potassium cadmium lead antimonide (K2Cd3PbSb4) (space group Cm, monoclinic); r2SCAN meta-GGA; magnetic moment per formula unit: 0.00 μB
magnesium cadmium sulfide (MgCdS2) (space group Pna21, orthorhombic); r2SCAN meta-GGA; magnetic moment per formula unit: 0.00 μB
yttrium bismuth bromide (Y5Bi3Br6) (space group P31m, trigonal); DFT (PBE); magnetic moment per formula unit: 0.00 μB
Ag14RhI3F12 (space group C2/m, monoclinic); r²SCANh; magnetic moment per formula unit: 2.00 μB
Sr4Te3Cl2 (space group P-3m1, trigonal); vdW-DF-cx; magnetic moment per formula unit: 0.00 μB
sodium lutetium iron oxide (Na2Lu2FeO5) (space group C2/m, monoclinic); r²SCAN+U; magnetic moment per formula unit: 0.00 μB
keithconnite (Pd20Te7); r²SCAN+rVV10; magnetic moment per formula unit: 0.00 μB
Li-Cu-Al compound Li5CuAl2 (space group Pbam, orthorhombic); r2SCAN meta-GGA; magnetic moment per formula unit: 0.00 μB
Be2GeSiN4 (space group I-4); HSE06 hybrid DFT; magnetic moment per formula unit: 0.00 μB
thallium gallium sulfide (TlGaS3) (space group Cmc21, orthorhombic); r²SCAN+rVV10; magnetic moment per formula unit: 0.00 μB
rubidium manganese chromium fluoride (RbMnCrF6) (space group Imma, orthorhombic); r2SCAN meta-GGA (remark: other calculations of this phase find no net moment); magnetic moment per formula unit: 8.00 μB
Fe-Ir-Cu compound FeIrCu2 (space group P4mm, tetragonal); HSE06 hybrid DFT (remark: not the ground state); magnetic moment per formula unit: 3.63 μB